Calculated properties

At the r²SCAN level, Sc4RuCu2Zn intermetallic [R-3m, #166] shows a cell volume V (hexagonal axes, 24 atoms) of 412.0 Å³.

At the r²SCAN level, Rb2WNF5 [I4mm, #107] shows a cell volume V of 345.8 Å³ and a number of formula units Z of 2.

At the PBE level, B1 HfC shows a cell volume V of 100.7 Å³, a number of formula units Z of 4 and a volume per atom of 12.59 Å³.

According to r2SCAN+U, BaNiO2 [I-42d] has a cell volume V of 245.9 Å³, a number of formula units Z of 4 and a volume per atom of 15.37 Å³.

According to LAK, cubic BaTiO3 [Pm-3m, #221] has a cell volume V of 65.40 Å³, a number of atoms in the cell of 5 and a volume per atom of 13.08 Å³.

According to HISS, Pt9CdIn2 intermetallic [P-3m1, #164] has a cell volume V of 190.4 Å³ and a number of formula units Z of 1.

According to optB88-vdW, CaAuZn2Sn intermetallic [I4mm, #107] has a cell volume V of 219.2 Å³ and a number of formula units Z of 2.

At the SevenNet-l3i5+D3(BJ) (machine-learned potential) level, In4Al4AsP5Sb2 [P1, #1] shows a cell volume V of 401.3 Å³ and a number of atoms in the cell of 16.

According to r²SCAN, LuGa2N3 (lutetium gallium nitride) [Imm2, #44] has a cell volume V of 155.6 Å³, a number of atoms in the cell of 12 and a volume per atom of 12.97 Å³.

According to rVV10, C6H3I2NSe3 [P-1, #2] has a cell volume V (Z = 2) of 539.1 Å³.

According to LDA, NiAs-type TiSb [P63/mmc] has a cell volume V (4 atoms) of 84.02 Å³.

At the r2SCAN+D4 level, Bi2Ge3Se6 [Cm] shows a cell volume V of 1139 Å³ and a number of formula units Z of 4.

According to PET-OMAD-S (machine-learned potential), TaTi2AlB8 (tantalum titanium aluminum boride) [P6/mmm, #191] has a cell volume V of 102.5 Å³ and a number of atoms in the cell of 12.

At the r²SCAN level, Cu3Se2 (copper selenide) [P-421m, #113] shows a cell volume V of 173.4 Å³ and a number of formula units Z of 2.

At the r²SCAN level, Ti4WC5 (titanium tungsten carbide) [C2/m, #12] shows a cell volume V of 202.6 Å³ and a number of formula units Z of 2.

At the optB86b-vdW level, MgSc2Hf [Cmmm] shows a cell volume V (8 atoms) of 182.5 Å³.